Computed values

Task: estimate the GGA-PBEsol result for BaTiO₃ (barium titanate) (space group P6₃/mmc, No. 194).
Answer: unit cell volume 144.5 Å³, number of atoms in the cell 10 and volume per atom 14.45 Å³

Task: estimate the r²SCAN result for Ba3AuSn33 (space group R3m).
Answer: conventional cell volume (hexagonal axes, Z = 3) 4251 Å³

Q: What does r²SCAN give for PdH (palladium hydride) (space group P6₃mc, No. 186)?
A: The unit cell volume is 37.32 Å³ and the number of atoms in the cell is 4.

Task: estimate the HSE result for TiCaTeO₆ (space group P312, No. 149).
Answer: unit cell volume (Z = 1) 115.5 Å³

Task: estimate the PBE+D3(BJ) result for BiSbTe₃ (space group R3m, No. 160).
Answer: cell volume (hexagonal axes) 488.3 Å³ and number of formula units Z 3

Task: estimate the GGA-PBEsol result for monoclinic arsenic telluride.
Answer: volume of the unit cell 552.2 Å³, number of formula units Z 4 and volume per atom 27.61 Å³

Q: What does r²SCAN give for K4BaI5 (space group P4/nmm)?
A: The unit cell volume (Z = 2) is 895.6 Å³.

Task: estimate the SevenNet-0 (machine-learned potential) result for intermetallic MgYScCo₂ (space group I4̄m2, No. 119).
Answer: unit cell volume 186.8 Å³ and number of atoms in the cell 10